Compound	Symmetry	Functional	Remark	Result
W2SiO6	R3m	DFT-r2SCAN	-	volume of the conventional unit cell (hexagonal axes, Z = 6) 714.4 Å³
AuCu3	I4/mmm	DFT-r2SCAN	-	cell volume (Z = 2) 104.6 Å³; volume per atom 13.07 Å³
trigonal zirconium molybdate	P-3m1, trigonal	HSE06+D3	doubtful: two programs disagree under rVV10	cell volume V 180.7 Å³; number of atoms in the cell 11
monoclinic HgSn2S5	P21/m, monoclinic	r²SCAN+rVV10	-	unit cell volume (16 atoms) 363.2 Å³
hexagonal Pt2GeSi2	P63/mmc, hexagonal	DFT-r2SCAN	-	cell volume (10 atoms) 164.3 Å³
trigonal BaAlSnH	P3m1, trigonal	DFT-HSE06	-	cell volume 97.24 Å³; number of formula units Z 1
tetragonal Sr2Nb5O9	P4/mmm, tetragonal	r²SCAN+rVV10	-	cell volume V 205.8 Å³; number of formula units Z 1
monoclinic Au2RuMoO6	P21/m, monoclinic	DFT-r2SCAN	-	unit cell volume (Z = 2) 329.8 Å³; volume per atom 16.49 Å³
rhombohedral InAl3P2As2	R3m, rhombohedral	SevenNet-0 (machine-learned potential)	-	unit cell volume (hexagonal axes) 562.3 Å³; number of atoms in the cell 24
hexagonal Ba3As2Bi	P-62m, hexagonal	DFT-r2SCAN	-	cell volume V 475.2 Å³; number of formula units Z 2
4H-zinc sulfide	-	DFT (LDA)	-	unit-cell volume (Z = 4) 148.5 Å³
MgCuInTeS2	Cm	DFT-PBEsol	-	unit cell volume (Z = 2) 291.0 Å³
MnCo3	R-3m	DFT-PBEsol	doubtful	unit cell volume (hexagonal axes) 369.0 Å³; number of atoms in the cell 36
tetragonal Ga2TeSe	P4/mmm, tetragonal	DFT-r2SCAN	-	cell volume 92.06 Å³; number of atoms in the cell 4; volume per atom 23.01 Å³
La2RuZn3	R-3m	SevenNet-0 (machine-learned potential)	doubtful: it relaxed to a cell whose proportions differ from the given one's by over 8%	volume of the conventional unit cell (hexagonal axes) 369.3 Å³; number of atoms in the cell 18; volume per atom 20.52 Å³
trigonal YGaAl2N4	P3m1, trigonal	DFT-PBE	-	unit cell volume 101.4 Å³; number of formula units Z 1; volume per atom 12.68 Å³
cubic Li2CuGe	F-43m, cubic	DFT-r2SCAN	-	volume of the conventional unit cell (16 atoms) 206.4 Å³; volume per atom 12.90 Å³
orthorhombic Hf2CuAuZn8	Immm, orthorhombic	DFT-PBEsol	-	cell volume V (24 atoms) 361.9 Å³
PtPdFe2	C2/m	DFT-PBE	-	unit cell volume 113.2 Å³; number of atoms in the cell 8
LiRuO3	R-3	DFT-PBEsol	-	conventional cell volume (hexagonal axes) 314.8 Å³; number of atoms in the cell 30
CaBi2O4	I4/mmm	r²SCAN+rVV10	-	unit cell volume 231.6 Å³; number of formula units Z 2; volume per atom 16.54 Å³
tetragonal thorium diarsenide	P4/nmm, tetragonal	DFT-r2SCAN	-	cell volume V (6 atoms) 145.3 Å³
orthorhombic LiFe3Ni3SiP3	Amm2, orthorhombic	DFT-r2SCAN	-	cell volume (22 atoms) 261.8 Å³
orthorhombic YCo2Ni3Si3	Cmcm, orthorhombic	DFT-r2SCAN	-	unit cell volume (Z = 4) 477.7 Å³
orthorhombic HfTiN	Pmn21, orthorhombic	DFT-PBE	-	conventional cell volume (6 atoms) 84.02 Å³
InTe	C2/m	PET-OMat-S+D3(BJ) (machine-learned potential)	-	unit cell volume (8 atoms) 243.8 Å³
tetragonal KCdAs	P4/nmm, tetragonal	r²SCAN+rVV10	-	unit cell volume (Z = 2) 161.7 Å³
trigonal Ti4Mn6AlGe	P-3m1, trigonal	DFT-PBEsol	-	cell volume V 153.2 Å³; number of formula units Z 1
rhombohedral LaTiRu2O6	R3, rhombohedral	DFT-PBE	-	unit cell volume (hexagonal axes, Z = 3) 361.4 Å³
rhombohedral Li3Y3PaS8	R-3m, rhombohedral	DFT-r2SCAN	-	unit cell volume (hexagonal axes, Z = 3) 1003 Å³; volume per atom 22.29 Å³
orthorhombic Cs2AuCl	Cmcm, orthorhombic	DFT-r2SCAN	-	cell volume 674.3 Å³; number of atoms in the cell 16
wurtzite indium antimonide	P63mc, hexagonal	DFT-HSE06	-	cell volume (4 atoms) 140.2 Å³